Calculated properties

With r2SCAN meta-GGA, we obtain for the S–Zn antisite pair in zinc monosulfide (P3m1, No. 156) (charge: 0) (remark: ends as another defect, in which an exchanged atom lies far from the site that it was given) a swap energy ΔE_swap for two nearby atoms of 7.11 eV.